First-principles data

Calculations on Mg$_{4}$Pd$_{5}$Ag (P4/mmm, #123) with r2SCAN meta-GGA yield a mean Bader charge (Mg) of 1.58 e, a mean Bader charge (Pd) of -1.27 e and a mean Bader charge (Ag) of -0.01 e.
With r2SCAN+rVV10, we obtain for C$_{14}$H$_{14}$MnN$_{2}$O$_{5}$S$_{2}$ (C2/c, #15) a mean Bader charge (N) of -1.36 e, a mean Bader charge (H) of 0.17 e, a mean Bader charge (Mn) of 1.55 e, a mean Bader charge (C) of 0.34 e, a mean Bader charge (O) of -1.28 e and a mean Bader charge (S) of 0.19 e.
Calculations on KCrF$_{6}$ (R-3, #148) with r2SCAN+U yield a mean Bader charge (K) of 0.93 e, a mean Bader charge (Cr) of 2.49 e and a mean Bader charge (F) of -0.57 e.
Calculations on Sc$_{3}$Cu$_{4}$Ga$_{2}$ (P-3m1, #164) with r2SCAN meta-GGA yield a mean Bader charge (Sc) of 1.44 e, a mean Bader charge (Cu) of -0.78 e and a mean Bader charge (Ga) of -0.59 e.
Calculations on CaLa2Ag3 (P4/mmm) with r2SCAN meta-GGA yield a mean Bader charge (Ca) of 1.34 e, a mean Bader charge (La) of 1.31 e and a mean Bader charge (Ag) of -1.32 e.
With r2SCAN meta-GGA, we obtain for Ba2Ag3AlSn4 (P-4m2) a mean Bader charge (Ba) of 1.27 e, a mean Bader charge (Ag) of -0.50 e, a mean Bader charge (Al) of 0.85 e and a mean Bader charge (Sn) of -0.47 e.
With r2SCAN meta-GGA, we obtain for MnZn$_{6}$Al (P4/mmm, #123) a mean Bader charge (Mn) of 0.46 e, a mean Bader charge (Zn) of -0.22 e and a mean Bader charge (Al) of 0.86 e.
With r2SCAN+rVV10, we obtain for C16H14N2O3S2 (P-1) a mean Bader charge (C) of 0.14 e, a mean Bader charge (H) of 0.07 e, a mean Bader charge (O) of -1.32 e, a mean Bader charge (N) of -1.29 e and a mean Bader charge (S) of 1.66 e.
With r2SCAN+rVV10, we obtain for Ba$_{6}$RhPd (C2/m, #12) a mean Bader charge (Ba) of 0.60 e, a mean Bader charge (Rh) of -1.93 e and a mean Bader charge (Pd) of -1.68 e.
With r2SCAN meta-GGA, we obtain for Y$_{6}$NiSe$_{5}$ (C2/m, #12) a mean Bader charge (Y) of 1.70 e, a mean Bader charge (Ni) of -2.58 e and a mean Bader charge (Se) of -1.53 e.
Calculations on YMg$_{6}$Ti (P4/mmm, #123) with r2SCAN meta-GGA yield a mean Bader charge (Y) of 0.83 e, a mean Bader charge (Mg) of 0.17 e and a mean Bader charge (Ti) of -1.84 e.
With r2SCAN+U, we obtain for MgMnUO$_{6}$ (P4$_{2}$nm, #102) a mean Bader charge (Mg) of 1.77 e, a mean Bader charge (Mn) of 2.05 e, a mean Bader charge (U) of 3.05 e and a mean Bader charge (O) of -1.14 e.